Computed values

I-42d MgGeP2(001) on Amm2 BaTiO3(100) by r2SCAN+rVV10 with HSE06 band edges -> ΔE$_{v}$ (MgGeP$_{2}$ relative to BaTiO$_{3}$) 2.92 eV, ΔE$_{c}$ (MgGeP$_{2}$ relative to BaTiO$_{3}$) 1.49 eV
Ni2W(CN)8 (I4/mcm), (101) slab, C termination above C (out of CN), N (out of CN) and N, from the bulk band edges by r2SCAN -> surface ionization energy 5.10 eV
La$_{3}$BiO$_{3}$ (C2/m), neutral vacancy on the O sublattice (VO), Wyckoff position 4i (0.34, 0, 0.99), O-rich limit by r2SCAN -> formation energy without structural relaxation 6.73 eV, ΔM$_{tot}$ 0.0 μB
amorphous W$_{0.62}$Ni$_{0.38}$ by r2SCAN (remark: a learned potential made the glass) -> density ρ 16.093 g/cm3, average coordination number Z 12.467, mean bond distance 2.722 Å, formation energy per atom 0.256 eV/atom